First-principles data

Crystal  Space group  Theory  Result
Cd12Ge17B8O58  P-4  RPBE  unit cell volume 1134 Å³; number of formula units Z 1
SrPt3Tl2  P6/mmm  optB88-vdW  unit cell volume (6 atoms) 133.7 Å³
MgHf2O5  Cmcm  r2SCAN meta-GGA  unit cell volume 418.8 Å³; number of formula units Z 4; volume per atom 13.09 Å³
fluorite-type SnO2  Fm-3m  HSE06 hybrid DFT  unit cell volume 129.1 Å³; number of atoms in the cell 12
AlB2N2P  P3m1  DFT-LDA  unit cell volume 55.67 Å³; number of atoms in the cell 6
Os3Ir2Cu3  P-6m2  r2SCAN meta-GGA  unit cell volume 107.0 Å³; number of formula units Z 1
TaSiC2  P3m1  PET-MAD-S 1.6 (machine-learned potential)  unit cell volume (Z = 2) 97.64 Å³
Ba2AcNb7O17  P2/m  r2SCAN meta-GGA  unit cell volume 738.7 Å³; number of atoms in the cell 54; volume per atom 13.68 Å³
LiCaPb  P-6m2  r2SCAN meta-GGA  unit cell volume 232.1 Å³; number of atoms in the cell 9; volume per atom 25.79 Å³
TiTaAl2  P4/mmm  DFT-LDA  unit cell volume 62.90 Å³; number of atoms in the cell 4
IrAuAg2  Pmm2  DFT (PBE)  unit cell volume 67.35 Å³; number of formula units Z 1; volume per atom 16.84 Å³
RbCaF3  Pm-3m  LAK  unit cell volume 87.65 Å³; number of formula units Z 1
Ga3Al2AsP4  Imm2  DFT-LDA  unit cell volume (20 atoms) 411.0 Å³; volume per atom 20.55 Å³
CaSc2  I4/mmm  r2SCAN meta-GGA  unit cell volume (Z = 2) 180.1 Å³
Er2S3  P21/m  r2SCAN meta-GGA  unit cell volume (Z = 4) 448.4 Å³; volume per atom 22.42 Å³
CdSnO2  P4mm  PBE+D3(BJ)  unit cell volume (Z = 1) 68.29 Å³